Calculations on Sr3In2Ge3O12 (space group Ia-3d) with r2SCAN meta-GGA yield a unit cell volume of 2147 Å³, a number of atoms in the cell of 160 and a volume per atom of 13.42 Å³.

Calculations on SnGe3Si6 (space group Imm2) with DFT-LDA yield a unit cell volume of 426.5 Å³, a number of formula units Z of 2 and a volume per atom of 21.32 Å³.

Calculations on InGa2P2Sb (space group Imm2) with r2SCAN+rVV10 yield a unit cell volume of 291.4 Å³ and a number of atoms in the cell of 12.

Calculations on Au5GaP (space group P4/mmm) with HSE06 hybrid DFT yield a unit cell volume of 124.9 Å³ and a number of formula units Z of 1.

Calculations on Rh3Pt4 (space group Immm) with SevenNet-l3i5 (machine-learned potential) yield a unit cell volume (Z = 2) of 211.6 Å³.

Calculations on In4GaAl2P7 (space group R3m) with SCAN (remark: doubtful: the cell isn't fully relaxed) yield a unit cell volume (hexagonal axes) of 976.1 Å³ and a number of formula units Z of 3.

Calculations on Ca3BPO3 (space group P63/mmc) with SCAN+rVV10 yield a unit cell volume (Z = 2) of 261.5 Å³ and a volume per atom of 16.34 Å³.

Calculations on LiNi2P (space group P-3c1) with DFT (PBE) yield a unit cell volume (24 atoms) of 264.7 Å³.